Calculated properties

H in an interstitial position (Hᵢ) in Ti₂FePtSb₂ (No. 122) was studied in r²SCAN with HSE06 band edges, where its (-1/+1) CTL above the VBM equals 1.22 eV and its (-1/+1) CTL below the CBM equals 0.37 eV.

Within DD-RSH-CAM, Zn vacancy in Mg2HgZnSe4 (I-42m) is found to have a (0/+2) CTL above the VBM of 0.98 eV, a (0/+2) CTL below the CBM of 1.78 eV, a (-2/0) CTL above the VBM of 1.48 eV and a (-2/0) CTL below the CBM of 1.28 eV.